With DFT (LDA), we obtain for grattarolaite (Fe3PO7) in R3m (remark: not the ground state) a unit cell volume (hexagonal axes, Z = 3) of 375.2 Å³.
With DFT-r2SCAN, we obtain for w-BN in P63mc a unit cell volume (4 atoms) of 23.60 Å³.
Calculations on BaAg3Sb2 in P-3m1 with DFT-r2SCAN yield a unit cell volume of 156.7 Å³, a number of formula units Z of 1 and a volume per atom of 26.12 Å³.
Calculations on NbIr2 in I4/mmm with r2SCAN+SOC yield a volume of the unit cell (6 atoms) of 94.65 Å³.
With PET-OMAD-S (machine-learned potential), we obtain for CsAlSe2 in C2/c a volume of the conventional unit cell (16 atoms) of 531.0 Å³ and a volume per atom of 33.18 Å³.
Calculations on BaMgO2 in P4/nmm with DFT-r2SCAN yield a cell volume V of 120.8 Å³ and a number of atoms in the cell of 8.
Calculations on Nb3Ru in Immm with PET-OMAD-S (machine-learned potential) yield a volume of the unit cell (8 atoms) of 131.4 Å³.
With PET-OMAD-S (machine-learned potential), we obtain for NbCd3 in Pm-3m a unit cell volume of 75.81 Å³ and a number of formula units Z of 1.
Calculations on HfZrMo2N4 in P3m1 with rev-vdW-DF2 yield a unit cell volume of 105.8 Å³ and a number of formula units Z of 1.
With DFT-PBEsol, we obtain for CeRu2Si2 in I4/mmm a unit cell volume of 166.0 Å³ and a number of formula units Z of 2.
Calculations on Sr2Ti3O8 in C2/m with r2SCAN+U yield a unit-cell volume (Z = 2) of 347.4 Å³.
With DFT (LDA), we obtain for Zr2FeN in P6_3/mmc a conventional cell volume (8 atoms) of 110.9 Å³.
Calculations on Hg2TiO4 in Fddd with r2SCAN+U yield a cell volume V (56 atoms) of 881.4 Å³.
Calculations on ScInSiGeO7 in P1 with DFT-r2SCAN yield a unit cell volume of 134.5 Å³, a number of atoms in the cell of 11 and a volume per atom of 12.23 Å³.
With DFT-r2SCAN, we obtain for chalcopyrite LiAlTe2 a unit cell volume (16 atoms) of 482.6 Å³ and a volume per atom of 30.16 Å³.
Calculations on C4Cl3CoO4Ge in R3 with PET-OMat-S+D3(BJ) (machine-learned potential) yield a unit-cell volume (hexagonal axes, 39 atoms) of 762.0 Å³.